Simulation summary

Calculations on BaPdSn2 in Cmcm with r2SCAN meta-GGA yield a permittivity at 633 nm (ε1) of -2.3 and a permittivity at 633 nm (ε2) of 12.

With r2SCAN meta-GGA, we obtain for Sc4Rh7Ge6 in Im-3m, no. 229 a permittivity at 633 nm (ε1) of 5.8 and a permittivity at 633 nm (ε2) of 28.

With r2SCAN meta-GGA, we obtain for LaY2Mg3Ir2Pd in Amm2, no. 38 a permittivity at 633 nm (ε1) of -3.7 and a permittivity at 633 nm (ε2) of 19.

With r2SCAN meta-GGA, we obtain for Zr2Ru5B2P in P4/mbm, no. 127 a permittivity at 633 nm (ε1) of 19 and a permittivity at 633 nm (ε2) of 25.

With r2SCAN meta-GGA, we obtain for BaPdAl4 in Cmcm, no. 63 a permittivity at 633 nm (ε1) of -7.7 and a permittivity at 633 nm (ε2) of 22.

With r²SCAN+rVV10, we obtain for AgSb2Te3 in Immm, no. 71 a permittivity at 633 nm (ε1) of -24 and a permittivity at 633 nm (ε2) of 35.

With r2SCAN meta-GGA, we obtain for CoIn4 in Im-3m a permittivity at 633 nm (ε1) of 1.1 and a permittivity at 633 nm (ε2) of 19.

With r²SCAN+rVV10, we obtain for La6Ir2AsSe3 in C2/m a permittivity at 633 nm (ε1) of 9.6 and a permittivity at 633 nm (ε2) of 3.3.

Calculations on BaAu2Al in Pnma with r2SCAN meta-GGA yield a permittivity at 633 nm (ε1) of -5.5 and a permittivity at 633 nm (ε2) of 14.

With r2SCAN meta-GGA, we obtain for Ba2SnGe2 in Cmmm, no. 65 a permittivity at 633 nm (ε1) of 2.1 and a permittivity at 633 nm (ε2) of 12.

Calculations on Y4MgAu5 in P4/mmm, no. 123 with r2SCAN meta-GGA yield a permittivity at 633 nm (ε1) of -8.0 and a permittivity at 633 nm (ε2) of 8.5.

With r2SCAN meta-GGA, we obtain for ScWRh6 in P4/mmm a permittivity at 633 nm (ε1) of -4.2 and a permittivity at 633 nm (ε2) of 47.

With r2SCAN meta-GGA, we obtain for Mg3ZrPd4 in P4/mmm, no. 123 a permittivity at 633 nm (ε1) of -8.2 and a permittivity at 633 nm (ε2) of 10.

With r2SCAN meta-GGA, we obtain for FePt2Cu in R-3m, no. 166 a permittivity at 633 nm (ε1) of -11 and a permittivity at 633 nm (ε2) of 19.

With r2SCAN meta-GGA, we obtain for La2NiRhZn4 in Amm2, no. 38 a permittivity at 633 nm (ε1) of 3.1 and a permittivity at 633 nm (ε2) of 18.

Calculations on TbNi2B2 in C2/c, no. 15 with r2SCAN meta-GGA yield a permittivity at 633 nm (ε1) of -0.01 and a permittivity at 633 nm (ε2) of 15.